Computed values

## (12-1) GeInTe2 surface [P2_1/c]
r2SCAN+rVV10 results
surface energy: 0.23 J/m²

## (011) ordered Sb2Se0.75S2.25 surface [P-1], outermost layer 2 S, subsurface Se
r2SCAN+rVV10 results
surface energy: 0.29 J/m²

## (411) AcCu2Zn9 surface [I4_1/amd]
r²SCAN results
surface energy: 1.37 J/m²

## (101) D022-Ga3Ti surface, outermost layer half a layer of Ga, subsurface Ga and Ti
r²SCAN results
surface energy: 1.39 J/m²

## (01-12) Fe3Hf2Mn surface [R-3m], outermost layer half a layer of MnFe, subsurface Hf
r²SCAN results
surface energy: 2.57 J/m²

## (331) magnesium telluride surface [F-43m]
r²SCAN results
remark: may be polar
surface energy: 0.56 J/m²

## (110) Cl2LiO4Sb3 surface [Amm2], 5.6-Å-thick slab
r2SCAN+rVV10 results
remark: doubtful: the cell's symmetry or starting geometry may have kept it from a lower structure
surface energy: 0.59 J/m²

## (111) Mo5Rh2Ti3 surface [P4/mmm]
r²SCAN results
surface energy: 2.64 J/m²

## (001) Mo3N5 surface [Cmcm]
r2SCAN+rVV10 results
surface energy: 0.99 J/m²

## (010) Fe13Mn3 surface [Amm2]
r²SCAN results
surface energy: 2.25 J/m²

## (11-20) Co2MoRh surface [P3m1], 6.6-Å-thick slab
SevenNet-l3i5 (machine-learned potential) results
surface energy: 2.19 J/m²

## (11-24) NiAs-type titanium monoantimonide surface
r2SCAN+rVV10 results
surface energy: 1.39 J/m²

## (11-20) Al2C2CrNb3 surface [P3m1], 4.6-Å-thick slab
GGA-PBEsol results
surface energy: 2.74 J/m²

## (111) Se5Te surface [C2]
r2SCAN+rVV10 results
surface energy: 0.26 J/m²

## (101) Co2SiTi surface [Pnma]
r²SCAN results
surface energy: 2.16 J/m²

## (201) fluorine surface [Cmce]
r2SCAN+rVV10 results
surface energy: 0.11 J/m²

## (111) HgLaPt4 surface [F-43m]
LDA results
surface energy: 1.75 J/m²

## (011) CrHgO6Pb2 surface [P-1], outermost layer Pb (out of PbO), subsurface O (out of PbO) and Hg
r2SCAN+rVV10 results
surface energy: 0.45 J/m²

## LaNiO3 [Pnma], (001) surface, ending in 2 O over O
r²SCAN results
surface energy: 1.40 J/m²

## (001) NiPd surface [C2/m], 13.0-Å-thick slab
r²SCAN results
remark: doubtful: it includes the strain energy of another functional's geometry
surface energy: 1.83 J/m²

## (0001) BaNi9P5 surface [P6_3/mmc], spin polarisation off
r²SCAN results
surface energy: 1.44 J/m²

## NdNi6Ge4 [P-6m2], (20-21) surface, no spin
r²SCAN results
surface energy: 1.37 J/m²

## Bi2MgS4 [Fd-3m], (100) surface, another cut
r²SCAN results
surface energy: 0.53 J/m²

## (111) Cu3FeS4 surface [I-42m]
r²SCAN results
surface energy: 0.60 J/m²